Calculated properties

| formula | space group | theory | result |
|---|---|---|---|
| V4CuGa | Cmmm | r2SCAN | volume of the unit cell (12 atoms) 159.9 Å³; volume per atom 13.32 Å³ |
| Sc2PdGa2 | P4/mbm | PBEsol | volume of the unit cell 175.9 Å³; number of atoms in the cell 10; volume per atom 17.59 Å³ |
| rutile tungsten dioxide | P42/mnm | r2SCAN | volume of the unit cell (Z = 2) 66.56 Å³ |
| delafossite ScCuO2 | R-3m | rigid-ion Morse (force field) | volume of the unit cell (hexagonal axes) 152.7 Å³; number of atoms in the cell 12 |
| BaNiF6 | R-3 | r2SCAN | volume of the unit cell (hexagonal axes) 316.8 Å³; number of atoms in the cell 24; volume per atom 13.20 Å³ |
| CaZnSiGeN4 | I-4 | PET-OMAD-S+D3(BJ) (machine-learned potential) | volume of the unit cell 184.9 Å³; number of atoms in the cell 16 |
| Cs2KRbTe2Se4 | Cm | HSE06 | volume of the unit cell (20 atoms) 759.7 Å³; volume per atom 37.99 Å³ |
| W2TeS3 | P3m1 | r2SCAN+rVV10 | volume of the unit cell 118.4 Å³; number of formula units Z 1 |